Calculated properties

Compound; Symmetry; Method; Result
Ti2TaRu6Al3; P-3m1; PET-OMat-S (machine-learned potential); cell volume V (12 atoms) 172.2 Å³
hcp Cd; P63/mmc; DFT (PBEsol); "volume of the unit cell 42.36 Å³; number of atoms in the cell 2"
AcCuOSe; P4/nmm; r²SCANh; "conventional cell volume 155.6 Å³; number of atoms in the cell 8"
Cs2Fe(SO4)2·6H2O; P21/c; r²SCAN+U; "cell volume V (Z = 2) 733.5 Å³; volume per atom 11.83 Å³"
Bi6S2Se2Te5; C2/m; rVV10; "unit cell volume 997.4 Å³; number of atoms in the cell 30"
TaAl; P63/mmc; DFT (r2SCAN); unit-cell volume (Z = 2) 68.19 Å³
In3Sn; I4/mmm; DFT (PBE); "unit cell volume 221.7 Å³; number of atoms in the cell 8"
GaBiTe; Pnma; DFT (PBEsol); "unit cell volume 361.5 Å³; number of formula units Z 4"
Ac2SnS5; Pbam; DFT (r2SCAN); unit-cell volume (16 atoms) 392.2 Å³
SrPb2Se3; Immm; revTPSS; "unit cell volume (12 atoms) 359.1 Å³; volume per atom 29.92 Å³"
Cu4Sn2SiGeO12; R3; DFT (PBE); "volume of the conventional unit cell (hexagonal axes) 625.9 Å³; number of formula units Z 3"
Y3Al4Ge2; P-62m; AM05; "unit cell volume 178.4 Å³; number of atoms in the cell 9"
MgSi2Se5; P1; r²SCAN+rVV10; "unit cell volume 1632 Å³; number of atoms in the cell 64"
Sc3Ni4Zn2; C2/m; PET-OMat-S (machine-learned potential); conventional cell volume (Z = 2) 269.9 Å³
Hf2NiP; P21/m; DFT (r2SCAN); "unit cell volume 128.6 Å³; number of atoms in the cell 8"
Mn2SnS4; P2/m; DFT (r2SCAN); "conventional cell volume 143.0 Å³; number of formula units Z 1"
RaBaTh2O6; Pmn21; hybrid DFT (HSE06); conventional cell volume (20 atoms) 369.2 Å³
ordered AuBr0.5I0.5; P42cm; DFT (LDA); "cell volume 217.1 Å³; number of atoms in the cell 8"
Nb3TaMo4; P4/mmm; MACE-MPA-0 (machine-learned potential); "unit cell volume 135.3 Å³; number of formula units Z 1; volume per atom 16.92 Å³"
TaNiCo4; F-43m; optB88-vdW; unit cell volume (24 atoms) 282.7 Å³
CdHgS2; Pca21; Stillinger-Weber (force field); "conventional cell volume 399.7 Å³; number of atoms in the cell 16"
SiO2; Pccn; PET-OMAD-S+D3(BJ) (machine-learned potential); "cell volume V 327.2 Å³; number of atoms in the cell 24"
ordered Rb0.5K0.5AuSe; P-3m1; DFT (PBEsol); "unit cell volume (6 atoms) 166.4 Å³; volume per atom 27.73 Å³"
Ge4Si5O18; C2; DFT (r2SCAN); "cell volume 704.2 Å³; number of formula units Z 2"